Calculated properties

According to r2SCAN meta-GGA, PuCa₂Na₃O₆ [C2/m, #12] has a nearest neighbours (Pu–O) of 2.14 Å, a nearest neighbours (Ca–O) of 2.35 Å and a nearest neighbours (Na–O) of 2.44 Å.

According to r2SCAN meta-GGA, PdTi₂N [P6₃/mmc, #194] has a nearest neighbours (Ti–N) of 2.08 Å and a nearest neighbours (Ti–Pd) of 2.75 Å.

At the r2SCAN meta-GGA level, Ni₄Ta₅P₄ [I4/m, #87] shows a nearest neighbours (Ni–P) of 2.19 Å and a nearest neighbours (Ta–P) of 2.57 Å.

According to r²SCAN+rVV10, C₁₀H₈N₈ [P1̄, #2] has a nearest neighbours (H–N) of 1.02 Å, a nearest neighbours (C–H) of 1.08 Å and a nearest neighbours (C–N) of 1.33 Å.

According to r2SCAN meta-GGA, Th₈FeS₁₇ [C2/m, #12] has a nearest neighbours (Fe–S) of 2.40 Å and a nearest neighbours (Th–S) of 2.80 Å.

According to r2SCAN meta-GGA, La3Cu3Sb4 [I-43d] has a nearest neighbours (Cu–Sb) of 2.74 Å and a nearest neighbours (La–Cu) of 3.03 Å.

According to r²SCAN+U, PdVF6 [P-1] has a nearest neighbours (V–F) of 1.83 Å and a nearest neighbours (Pd–F) of 2.16 Å.

According to r2SCAN meta-GGA, Pd₄Nb₅As₄ [I4/m, #87] has a nearest neighbours (Pd–As) of 2.45 Å and a nearest neighbours (Nb–As) of 2.65 Å.

According to r²SCAN+rVV10, UCd₂Tl₃Te₆ [C2/m, #12] has a nearest neighbours (Cd–Te) of 3.02 Å, a nearest neighbours (U–Te) of 3.02 Å and a nearest neighbours (Tl–Te) of 3.35 Å.

At the r²SCAN+rVV10 level, Au₂Cs₂GeS₄ [Fddd, #70] shows a nearest neighbours (Ge–S) of 2.25 Å, a nearest neighbours (Au–S) of 2.31 Å and a nearest neighbours (Cs–S) of 3.50 Å.

According to r2SCAN meta-GGA, Ta3O6N [Cm] has a nearest neighbours (Ta–O) of 1.83 Å and a nearest neighbours (Ta–N) of 1.93 Å.

According to r²SCAN+rVV10, Ba₄N₂HI [R3̄m, #166] has a nearest neighbours (Ba–N) of 2.78 Å, a nearest neighbours (Ba–H) of 3.02 Å and a nearest neighbours (Ba–I) of 3.61 Å.

At the r2SCAN meta-GGA level, RhNi₂MgB [P4/mmm, #123] shows a nearest neighbours (Ni–B) of 1.92 Å, a nearest neighbours (Rh–B) of 2.02 Å and a nearest neighbours (Mg–Rh) of 2.72 Å.

According to r²SCAN+rVV10, C₂₈H₃₀N₄NiO₈ [P1̄, #2] has a nearest neighbours (H–O) of 0.97 Å, a nearest neighbours (N–H) of 1.02 Å, a nearest neighbours (H–C) of 1.08 Å, a nearest neighbours (C–O) of 1.25 Å, a nearest neighbours (N–C) of 1.33 Å and a nearest neighbours (C–C) of 1.38 Å.

According to r²SCAN+rVV10, InAlAs2 [R3m] has a nearest neighbours (Al–As) of 2.44 Å and a nearest neighbours (In–As) of 2.59 Å.

At the r²SCAN+rVV10 level, Ca2Au2Sb [Immm] shows a nearest neighbours (Au–Au) of 2.73 Å, a nearest neighbours (Au–Sb) of 2.94 Å and a nearest neighbours (Ca–Au) of 3.11 Å.

At the r2SCAN meta-GGA level, PdRh₃Mg₄ [I4/mmm, #139] shows a nearest neighbours (Mg–Rh) of 2.67 Å and a nearest neighbours (Mg–Pd) of 2.70 Å.

According to r2SCAN meta-GGA, K6CdF12 [R-3] has a nearest neighbours (F–F) of 1.98 Å, a nearest neighbours (Cd–F) of 2.15 Å and a nearest neighbours (K–F) of 2.60 Å.

At the r2SCAN meta-GGA level, CsNaMoO₄·2H₂O [P2₁2₁2₁, #19] shows a nearest neighbours (O–H) of 0.98 Å, a nearest neighbours (Mo–O) of 1.77 Å, a nearest neighbours (Na–O) of 2.37 Å and a nearest neighbours (Cs–O) of 2.99 Å.

According to r²SCAN+rVV10, HfCeK₂S₄ [P2/m, #10] has a nearest neighbours (Hf–S) of 2.60 Å, a nearest neighbours (Ce–S) of 2.83 Å and a nearest neighbours (K–S) of 3.05 Å.

According to r2SCAN meta-GGA, In₃Pt₄La₂Si [P4̄m2, #115] has a nearest neighbours (Pt–In) of 2.59 Å, a nearest neighbours (Pt–Si) of 2.59 Å and a nearest neighbours (La–In) of 3.45 Å.

At the r2SCAN meta-GGA level, YTa2Ga4 [I4/mmm] shows a nearest neighbours (Ga–Ga) of 2.62 Å, a nearest neighbours (Ta–Ta) of 2.76 Å and a nearest neighbours (Y–Ga) of 2.90 Å.

According to r²SCAN+U, CuSr₂F₆ [I4/mmm, #139] has a nearest neighbours (Cu–F) of 1.86 Å and a nearest neighbours (Sr–F) of 2.46 Å.

According to r2SCAN meta-GGA, SnGa₃Zn [P2₁/m, #11] has a nearest neighbours (Ga–Ga) of 2.54 Å, a nearest neighbours (Zn–Ga) of 2.60 Å and a nearest neighbours (Ga–Sn) of 2.75 Å.

At the r²SCAN+rVV10 level, Bi₅SnPt₃ [P2/m, #10] shows a nearest neighbours (Pt–Sn) of 2.66 Å and a nearest neighbours (Pt–Bi) of 2.73 Å.

According to r²SCAN+U, PuSr₂NaO₆ [P2₁/c, #14] has a nearest neighbours (Pu–O) of 1.99 Å, a nearest neighbours (Na–O) of 2.34 Å and a nearest neighbours (Sr–O) of 2.49 Å.

At the r2SCAN meta-GGA level, Ni₁₄CrSb [P4/mmm, #123] shows a nearest neighbours (Ni–Ni) of 2.44 Å, a nearest neighbours (Cr–Ni) of 2.52 Å and a nearest neighbours (Ni–Sb) of 2.52 Å.

At the r2SCAN meta-GGA level, Zr3Sb5 [P-4n2] shows a nearest neighbours (Zr–Sb) of 2.84 Å.

According to r2SCAN meta-GGA, Al₅Sr₄Si₆ [Cmc2₁, #36] has a nearest neighbours (Si–Si) of 2.42 Å, a nearest neighbours (Al–Si) of 2.46 Å and a nearest neighbours (Sr–Si) of 3.10 Å.

According to r2SCAN meta-GGA, TiAgF₅ [C2/c, #15] has a nearest neighbours (Ti–F) of 1.83 Å and a nearest neighbours (Ag–F) of 2.34 Å.

At the r²SCAN+rVV10 level, Bi₃CeK₃S₈ [R3̄m, #166] shows a nearest neighbours (Ce–S) of 2.74 Å, a nearest neighbours (Bi–S) of 2.83 Å and a nearest neighbours (K–S) of 3.17 Å.

At the r2SCAN meta-GGA level, Al₃InAg₄Ca₂ [P4̄m2, #115] shows a nearest neighbours (Ag–Al) of 2.53 Å, a nearest neighbours (Ag–In) of 2.75 Å and a nearest neighbours (Ca–Ag) of 3.34 Å.